Calculated properties

compound	space group	theory	result
Li2(OH)I	Pnma, orthorhombic	DFT (r2SCAN)	mean Bader effective charge QB of Li 0.89 e; mean Bader effective charge QB of O -1.48 e; mean Bader effective charge QB of H 0.56 e; mean Bader effective charge QB of I -0.86 e
NaTlNpF6	P-31c, trigonal	r²SCAN+U	mean Bader effective charge QB of Na 0.91 e; mean Bader effective charge QB of Tl 0.92 e; mean Bader effective charge QB of Np 2.77 e; mean Bader effective charge QB of F -0.77 e
Gd2(CN2)NCl	Cmmm, orthorhombic	DFT (r2SCAN)	mean Bader effective charge QB of Gd 2.00 e; mean Bader effective charge QB of C 1.79 e; mean Bader effective charge QB of N -1.66 e; mean Bader effective charge QB of Cl -0.80 e
CsBa(CO3)2	C2/c, monoclinic	DFT (r2SCAN)	mean Bader effective charge QB of Cs 0.91 e; mean Bader effective charge QB of Ba 1.71 e; mean Bader effective charge QB of C 2.39 e; mean Bader effective charge QB of O -1.23 e
Cu2Au5Al	Pbam, orthorhombic	DFT (r2SCAN)	mean Bader effective charge QB of Cu 0.37 e; mean Bader effective charge QB of Au -0.55 e; mean Bader effective charge QB of Al 2.00 e
Pd3Ag6Au2	P-1, triclinic	DFT (r2SCAN)	mean Bader effective charge QB of Pd -0.13 e; mean Bader effective charge QB of Ag 0.14 e; mean Bader effective charge QB of Au -0.22 e
weberite Na2CuInF7	-	r²SCAN+U	mean Bader effective charge QB of Na 0.91 e; mean Bader effective charge QB of Cu 1.46 e; mean Bader effective charge QB of In 2.21 e; mean Bader effective charge QB of F -0.78 e
Na2SnH2F8	C2/m, monoclinic	DFT (r2SCAN)	mean Bader effective charge QB of Na 0.92 e; mean Bader effective charge QB of Sn 2.84 e; mean Bader effective charge QB of H 0.76 e; mean Bader effective charge QB of F -0.77 e
Ag2TeO4 (silver tellurate)	C2/m, monoclinic	DFT (r2SCAN)	mean Bader effective charge QB of Ag 0.67 e; mean Bader effective charge QB of Te 3.28 e; mean Bader effective charge QB of O -1.15 e
NaPd4P2	Cmmm, orthorhombic	DFT (r2SCAN)	mean Bader effective charge QB of Na 0.83 e; mean Bader effective charge QB of Pd -0.15 e; mean Bader effective charge QB of P -0.11 e
YHf2Ir3	P4/mmm	DFT (r2SCAN)	mean Bader effective charge QB of Y 1.66 e; mean Bader effective charge QB of Hf 1.81 e; mean Bader effective charge QB of Ir -1.76 e
C16H12Cu2HgI4N2S	C2/c, monoclinic	r²SCAN+rVV10	mean Bader effective charge QB of N -1.36 e; mean Bader effective charge QB of H 0.08 e; mean Bader effective charge QB of Cu 0.58 e; mean Bader effective charge QB of Hg 0.43 e; mean Bader effective charge QB of C 0.11 e; mean Bader effective charge QB of S -0.05 e
La2Rh6B	Fm-3m, cubic	DFT (r2SCAN)	mean Bader effective charge QB of La 1.41 e; mean Bader effective charge QB of Rh -0.47 e; mean Bader effective charge QB of B 0.03 e
YAg5Al7	Imm2, orthorhombic	DFT (r2SCAN)	mean Bader effective charge QB of Y 1.59 e; mean Bader effective charge QB of Ag -1.24 e; mean Bader effective charge QB of Al 0.66 e
RaSr5Se6	C2/m, monoclinic	r²SCAN+rVV10	mean Bader effective charge QB of Ra 1.44 e; mean Bader effective charge QB of Sr 1.51 e; mean Bader effective charge QB of Se -1.50 e
Nb4GaB2P	P-6m2	DFT (r2SCAN)	mean Bader effective charge QB of Nb 1.28 e; mean Bader effective charge QB of Ga -0.67 e; mean Bader effective charge QB of B -1.61 e; mean Bader effective charge QB of P -1.23 e